Computed values

- (110)-oriented monoclinic Sr2AuN surface (P21/m), film 8.9 angstroms in thickness: DFT-HSE06 calculated minimum vertical band gap 0.533 eV
- K2PdO2 (Cmc21): DFT (LDA) calculated minimum vertical band gap 1.432 eV